Calculated properties

compound & symmetry & functional & remark & net magnetic moment [μB per atom] \\
\hline
tetragonal Pt$_{2}$Cu$_{5}$Fe & I4/mmm & DFT-PBEsol & not the ground state & 0.46 \\